formula & symmetry & method & remark & result \\
\hline
Mo9Si & C2/m & DFT-r2SCAN & - & unit cell volume (Z = 2) 305.6 Å³; volume per atom 15.28 Å³ \\
NiAl3Co4 & #71 & EAM (force field) & - & unit cell volume (16 atoms) 201.5 Å³; volume per atom 12.59 Å³ \\
Sn2Zn & #140 & r2SCAN+rVV10 & - & volume of the unit cell 273.7 Å³; number of atoms in the cell 12; volume per atom 22.81 Å³ \\
AlCuRbN2 & #115 & MACE-MPA-0 (machine-learned potential) & - & unit-cell volume 84.69 Å³; number of atoms in the cell 5 \\
InNi2PdSb & #156 & MACE-MPA-0 (machine-learned potential) & - & conventional cell volume 84.11 Å³; number of formula units Z 1 \\
Ga4AgP3Se2 & #36 & r2SCAN+rVV10 & - & unit cell volume 869.2 Å³; number of formula units Z 4 \\
SrRbCl3 & #148 & r2SCAN+rVV10 & - & volume of the conventional unit cell (hexagonal axes) 1058 Å³; number of atoms in the cell 30 \\
Ni4GeSi3 & Pm & SevenNet-l3i5 (machine-learned potential) & - & unit cell volume (8 atoms) 100.1 Å³; volume per atom 12.51 Å³ \\
VMnBa2O6 & #25 & PET-OMat-S (machine-learned potential) & - & cell volume V 135.0 Å³; number of formula units Z 1 \\
Sc3GaN4 & Pmn21 & DFT-r2SCAN & - & cell volume (48 atoms) 550.6 Å³ \\
Al & #225 & DFT-PBEsol & - & conventional cell volume 64.61 Å³; number of atoms in the cell 4; volume per atom 16.15 Å³ \\
Sc6TeO12 & #148 & DFT-HSE06 & - & unit cell volume (hexagonal axes, 57 atoms) 648.7 Å³ \\
Zn2NiTi & #225 & DFT-PBEsol & - & unit-cell volume 207.6 Å³; number of atoms in the cell 16; volume per atom 12.98 Å³ \\
IrCaCsH6 & #216 & DFT-r2SCAN & - & unit cell volume (Z = 4) 519.1 Å³ \\
TaLaN3 & #14 & DFT-r2SCAN & - & unit cell volume 273.4 Å³; number of atoms in the cell 20 \\
NbTa2C3 & #12 & DFT-PBE & - & unit cell volume (24 atoms) 269.2 Å³; volume per atom 11.22 Å³ \\
RbAlPH & P63mc & PET-OMAD-S+D3(BJ) (machine-learned potential) & - & unit cell volume (8 atoms) 163.1 Å³ \\
PbBeAs2 & #160 & PET-OMAD-S (machine-learned potential) & - & cell volume V (hexagonal axes) 276.1 Å³; number of formula units Z 3 \\
TlAgSiSe4 & #82 & DFT-PBEsol & - & unit cell volume 353.5 Å³; number of atoms in the cell 14 \\
Al2Ga2Sr & #44 & DFT-PBE & - & cell volume V (10 atoms) 221.5 Å³; volume per atom 22.15 Å³ \\
TiHf3CN2 & #107 & DFT-r2SCAN & - & unit cell volume 181.8 Å³; number of atoms in the cell 14 \\
Sb2STe2 & #160 & PET-OMAD-S+D3(BJ) (machine-learned potential) & - & cell volume V (hexagonal axes) 404.5 Å³; number of atoms in the cell 15 \\
AgTa5 & #10 & BEEF-vdW & - & unit cell volume 109.4 Å³; number of formula units Z 1; volume per atom 18.23 Å³ \\
Bi2OTe2 & #129 & HSE06+D3 & - & unit-cell volume 265.9 Å³; number of formula units Z 2 \\
Ca6Pd16Al7 & Fm-3m & DFT-r2SCAN & - & volume of the conventional unit cell (116 atoms) 2020 Å³; volume per atom 17.41 Å³ \\
Nb2SiC & #194 & BEEF-vdW & - & unit cell volume 111.7 Å³; number of formula units Z 2; volume per atom 13.96 Å³ \\
GaCo3Mn2 & #65 & PET-OMat-S (machine-learned potential) & - & cell volume (Z = 2) 139.1 Å³ \\
CePd2In8 & C2/m & DFT-r2SCAN & - & volume of the conventional unit cell (22 atoms) 509.9 Å³ \\
TaCrSe4 & #187 & rev-vdW-DF2 & doubtful & conventional cell volume 122.7 Å³; number of atoms in the cell 6 \\
Mo2IrB2 & Pnnm & DFT-r2SCAN & - & unit cell volume 223.8 Å³; number of formula units Z 4; volume per atom 11.19 Å³ \\
Zn2HgCd3Te6 & #156 & Stillinger-Weber (force field) & - & unit cell volume 382.8 Å³; number of formula units Z 1 \\
GeBiSbTe4 & #11 & rev-vdW-DF2 & - & volume of the conventional unit cell 446.2 Å³; number of atoms in the cell 14; volume per atom 31.87 Å³ \\